| Crystal | Symmetry | Method | Result |
|---|---|---|---|
| In1 Ni5 | C2/m, #12 | PBEsol | unit cell volume (12 atoms) 141.2 Å³ |
| Nb1 S4 Se4 W3 | Pm, #6 | PBE+D3(BJ) | unit cell volume (Z = 1) 226.2 Å³ |
| Mn5 Sb2 Sn10 V1 | F222, #22 | r2SCAN+rVV10 | volume of the conventional unit cell 1486 Å³; number of formula units Z 4 |
| Ag2 In1 Zr1 | F-43m, #216 | PET-OMAD-S (machine-learned potential) | unit cell volume (16 atoms) 302.6 Å³; volume per atom 18.91 Å³ |
| Co3Ag2PdSb6 | R-3 | r2SCAN+rVV10 | unit-cell volume (hexagonal axes) 690.5 Å³; number of atoms in the cell 36 |
| L12 Ni$_3$Fe | Pm-3m, #221 | r2SCAN | volume of the conventional unit cell (Z = 1) 43.60 Å³ |
| Ca3NCl3 | Pm-3m | r2SCAN+rVV10 | unit-cell volume (7 atoms) 153.1 Å³ |
| As1 Cl12 Pu7 | R-3, #148 | r2SCAN+U | unit cell volume (hexagonal axes, 60 atoms) 1996 Å³; volume per atom 33.27 Å³ |